## Cr2S3 (R-3, no. 148)
DFT-r2SCAN results
cell volume V (hexagonal axes): 516.6 Å³
number of formula units Z: 6
volume per atom: 17.22 Å³

## VLiNO (Pmmn, no. 59)
PET-OMAD-S (machine-learned potential) results
cell volume (8 atoms): 65.39 Å³

## Ca2Au5Zn5 (Pmmm)
DFT-r2SCAN results
cell volume V (Z = 1): 224.2 Å³

## AlZn3O4 (I-42m, no. 121)
DFT (LDA) results
unit cell volume (16 atoms): 183.0 Å³
volume per atom: 11.44 Å³

## PbZrP2O8 (C2/m)
DFT-HSE06 results
volume of the unit cell: 345.0 Å³
number of formula units Z: 2
volume per atom: 14.38 Å³

## Ti2SSe3 (P3m1)
PBE+D3(BJ) results
unit-cell volume (6 atoms): 119.5 Å³

## Ag5YAs (P4/mmm, no. 123)
MACE-MPA-0 (machine-learned potential) results
unit cell volume (7 atoms): 146.4 Å³
volume per atom: 20.92 Å³

## Pt5AgSi (P4/mmm)
PET-OMat-S (machine-learned potential) results
unit cell volume (7 atoms): 111.7 Å³

## RhBa3O6 (C2/m, no. 12)
DFT-PBEsol results
remark: not the ground state
unit-cell volume (20 atoms): 324.9 Å³

## SnTe (Pnma, no. 62)
r2SCAN+rVV10 results
unit cell volume (Z = 4): 257.7 Å³

## La2Si2O7 (P21/c, no. 14)
DFT-r2SCAN results
cell volume (22 atoms): 319.4 Å³

## BiAgSe2 (Fd-3m, no. 227)
DFT-r2SCAN results
cell volume V (Z = 16): 1594 Å³

## SnRuCo2Zr4Sc8Ge2 (Immm, no. 71)
DFT-r2SCAN results
conventional cell volume (Z = 2): 737.6 Å³

## RhAgCs2H6 (P-3m1, no. 164)
HISS results
volume of the conventional unit cell: 182.7 Å³
number of atoms in the cell: 10

## Zn2Ba (Imma, no. 74)
SOGGA results
volume of the unit cell (Z = 4): 287.5 Å³

## TlAsS2 (P21/c)
SCAN results
volume of the conventional unit cell: 855.4 Å³
number of atoms in the cell: 32

## InY (Cmcm, no. 63)
optB88-vdW results
unit cell volume: 221.4 Å³
number of atoms in the cell: 8
volume per atom: 27.67 Å³

## MgO2 (R-3m, no. 166)
RPBE results
unit cell volume (hexagonal axes): 95.98 Å³
number of formula units Z: 3
volume per atom: 10.66 Å³

## ordered Al0.5Ga0.5 (R-3m, no. 166)
DFT-HSE06 results
conventional cell volume (hexagonal axes, 6 atoms): 102.6 Å³

## Mg2AsP7 (P1)
DFT-HSE06 results
volume of the conventional unit cell: 200.9 Å³
number of formula units Z: 1
volume per atom: 20.09 Å³

## TaC2 (P6/mmm, no. 191)
rev-vdW-DF2 results
cell volume (3 atoms): 27.00 Å³
volume per atom: 9.000 Å³

## VMn3O6 (Cmc21, no. 36)
r2SCAN+U results
unit cell volume: 464.4 Å³
number of formula units Z: 4

## hexagonal close-packed Re
DFT-r2SCAN results
unit cell volume: 29.41 Å³
number of atoms in the cell: 2
volume per atom: 14.70 Å³

## ReNCl4 (I4, no. 79)
DFT (LDA) results
cell volume (12 atoms): 245.3 Å³

## SiHfCN (Cm)
PET-MAD-S 1.6 (machine-learned potential) results
conventional cell volume: 176.9 Å³
number of atoms in the cell: 16
volume per atom: 11.06 Å³

## wurtzite MgSe (P63mc)
MACE-MPA-0+D3(BJ) (machine-learned potential) results
unit cell volume (4 atoms): 104.4 Å³

## Sn2PtPd5 (I4/mmm, no. 139)
DFT-r2SCAN results
conventional cell volume: 257.0 Å³
number of atoms in the cell: 16
volume per atom: 16.06 Å³

## SrNaAs (F-43m, no. 216)
PET-OMAD-S (machine-learned potential) results
unit cell volume: 365.1 Å³
number of formula units Z: 4
volume per atom: 30.42 Å³

## CaMgAu4In2 (R-3m)
DFT-PBEsol results
conventional cell volume (hexagonal axes, 24 atoms): 470.2 Å³

## Ag5Ti (P4/mmm, no. 123)
DFT-r2SCAN results
volume of the conventional unit cell (6 atoms): 102.8 Å³

## PtCoO2 (R-3m)
vdW-DF results
unit cell volume (hexagonal axes): 132.1 Å³
number of formula units Z: 3
volume per atom: 11.01 Å³

## Ge3Sn4Si (I-42m, no. 121)
GFN1-xTB (tight binding) results
conventional cell volume: 449.6 Å³
number of formula units Z: 2